Computed values

Q: What does r2SCAN give for Ba3Ni2F10 [Amm2]?
A: The calculated Eg (direct) is 3.29 eV.